{"compound": "monoclinic Sr19LaPd8In4", "space_group": "Cm, #8", "method": "DFT-r2SCAN", "density of electronic states g(E) within roughly 0.4 eV on either side of the Fermi level [states/eV per atom]": 0.543}
{"compound": "tetragonal ZrMnFeP2", "space_group": "I-4m2, #119", "system": "Hf atom occupying a Zr lattice site (HfZr), 1 of 5 replaced", "method": "DFT-HSE06", "density of electronic states g(E) within roughly 0.4 eV on either side of the Fermi level [states/eV per atom]": 0.297}
{"compound": "tetragonal VMnFeGa", "space_group": "P4_2/mmc, #131", "method": "DFT-PBEsol", "density of electronic states g(E) within roughly 0.4 eV on either side of the Fermi level [states/eV per atom]": 0.616, "DOS spin polarization near EF [%]": -54.30, "maximum local spin moment [μ_B]": 1.084, "ΔE relative to the F-43m configuration [meV atom⁻¹]": -13.95}
{"compound": "monoclinic Bi2Ge2Se7", "space_group": "C2/m, #12", "method": "WC", "density of electronic states g(E) within roughly 0.4 eV on either side of the Fermi level [states/eV per atom]": 0.374}
{"compound": "TiAu5Zn4", "space_group": "P4/mmm", "method": "DFT-PBEsol", "remark": "doubtful: two programs disagree under PBEsol", "density of electronic states g(E) within roughly 0.4 eV on either side of the Fermi level [states/eV per atom]": 0.405, "maximum local spin moment [μ_B]": 0.627}
{"compound": "hexagonal Zr2AgZn6", "space_group": "P6/mmm, #191", "system": "neutral Zr vacancy defect (VZr), 27-atom supercell", "method": "DFT-r2SCAN", "density of electronic states g(E) within roughly 0.4 eV on either side of the Fermi level [states/eV per atom]": 0.511}
{"compound": "orthorhombic In6PSb5", "space_group": "Pmmm, #47", "method": "DFT-PBEsol", "density of electronic states g(E) within roughly 0.4 eV on either side of the Fermi level [states/eV per atom]": 0.531}
{"compound": "rhombohedral Pt4Cu3", "space_group": "R3, #146", "method": "WC", "density of electronic states g(E) within roughly 0.4 eV on either side of the Fermi level [states/eV per atom]": 0.804}
{"compound": "Mo2Ga2C", "space_group": "P63/mmc", "system": "Si substituting for Mo, 1 in 16", "method": "HSEsol", "density of electronic states g(E) within roughly 0.4 eV on either side of the Fermi level [states/eV per atom]": 0.316}
{"compound": "tetragonal Np2SO", "space_group": "P4/mmm, #123", "method": "r²SCAN+SOC", "density of electronic states g(E) within roughly 0.4 eV on either side of the Fermi level [states/eV per atom]": 1.071, "maximum local spin moment [μ_B]": 3.595, "largest orbital moment magnitude on any atom [μ_B]": 1.550}
{"compound": "monoclinic Au5Ag5Sn2", "space_group": "C2/m, #12", "system": "Ga atom occupying a Sn lattice site (GaSn), 1 of 6 replaced", "method": "DFT-PBEsol", "density of electronic states g(E) within roughly 0.4 eV on either side of the Fermi level [states/eV per atom]": 0.292}
{"compound": "LaAu2Cd2", "space_group": "Fmmm", "method": "DFT-PBEsol", "density of electronic states g(E) within roughly 0.4 eV on either side of the Fermi level [states/eV per atom]": 0.509, "maximum phonon frequency at Γ (simulation cell) [cm^-1]": 170.4}
{"compound": "monoclinic Sc2Au2Zn3", "space_group": "C2/m, #12", "system": "neutral Sc-on-Zn antisite (ScZn) (6-fold site), 28-atom supercell", "method": "DFT-r2SCAN", "density of electronic states g(E) within roughly 0.4 eV on either side of the Fermi level [states/eV per atom]": 0.494}
{"compound": "monoclinic Nb6Pt3CuNi2", "space_group": "C2/m, #12", "system": "under 5 GPa pressure", "method": "rev-vdW-DF2", "density of electronic states g(E) within roughly 0.4 eV on either side of the Fermi level [states/eV per atom]": 0.672}
{"compound": "monoclinic RhAgTe4", "space_group": "P2/m, #10", "system": "neutral Te vacancy defect (VTe) (4-fold site), 24-atom supercell", "method": "DFT (LDA)", "density of electronic states g(E) within roughly 0.4 eV on either side of the Fermi level [states/eV per atom]": 0.446}
{"compound": "monoclinic TaMo4S10", "space_group": "Cm, #8", "method": "SG4", "density of electronic states g(E) within roughly 0.4 eV on either side of the Fermi level [states/eV per atom]": 0.236}